First-principles data

## Zr3Ti2Ge3 in P63/mcm
r²SCAN results
real part of the dielectric function at 633 nm: 8.8
imaginary permittivity ε″ at 633 nm: 24

## SnSc2N in R-3m
r²SCAN results
real part of the dielectric function at 633 nm: -3.0
imaginary permittivity ε″ at 633 nm: 15

## NiBa2P2 in C2/m
r²SCAN+rVV10 results
real part of the dielectric function at 633 nm: 5.0
imaginary permittivity ε″ at 633 nm: 8.5

## Ni2Y3 in R-3
r²SCAN results
real part of the dielectric function at 633 nm: -4.3
imaginary permittivity ε″ at 633 nm: 20